## Cu5Zn2Ga (I4/mmm)
r²SCAN results
unit cell volume (Z = 2): 197.3 Å³

## In3GaSc2N6 (Cm)
PBEsol results
cell volume (Z = 2): 343.7 Å³

## Ba3Ta4O12F2 (R-3m)
r²SCAN results
conventional cell volume (hexagonal axes): 924.2 Å³
number of atoms in the cell: 63

## Sr2Sn2VO6 (Cmce)
PBE+U results
cell volume V: 711.9 Å³
number of atoms in the cell: 44